Calculations on Au2 Rb1 (space group Pmma) with r2SCAN+rVV10 yield a formation energy of -0.2 eV per atom.
Calculations on vanadium metal (space group Im-3m) (at 16 GPa) with DFT (r2SCAN) yield an electrons' mean free path at 300 K of 1.633 nm.
With HSE (32% exact exchange) defect energies with charge neutrality, we obtain for AlGaN of 30% aluminum composition grown at 1200 °C and Δμ(N) = −1 eV with 10^19.25 silicon atoms per cm³ (remark: the most electrons that any dose of the donor gives) a log10 of the doping limit per cm³ of 19.76.
Calculations on antiperovskite Sr₃GeO (space group Pnma) with DFT (r2SCAN) yield a density of 4.53 g/cm³, an energy above competing phases of -17 meV/atom and a cohesive energy of 4.02 eV/atom.